Computed values

r²SCAN predicts that ferroelectric LiTaO3 has a unit cell volume (hexagonal axes) of 315.4 Å³ and a number of formula units Z of 6.
r²SCAN+rVV10 predicts that RbW3O7F5 in C2/m has a unit cell volume (Z = 4) of 932.5 Å³.
GGA-PBEsol gives PbMgS2 in P3m1 a unit cell volume of 110.7 Å³ and a number of formula units Z of 1.
GGA-PBEsol gives Cs4SnTe2S2 in Cmm2 a unit cell volume of 772.2 Å³, a number of atoms in the cell of 18 and a volume per atom of 42.90 Å³.
GGA-PBE predicts that Pt3Cd3Sn2 in Pmm2 has a unit cell volume (Z = 1) of 171.4 Å³ and a volume per atom of 21.43 Å³.
r²SCAN+U gives BaNiAs2O7 in P21/c a unit cell volume (Z = 4) of 640.6 Å³.
r²SCAN gives La2RuAg in P2/m a unit cell volume of 101.4 Å³ and a number of atoms in the cell of 4.
r²SCAN+rVV10 predicts that SrPd2F6 in C2/m has a unit cell volume of 281.0 Å³ and a number of atoms in the cell of 18.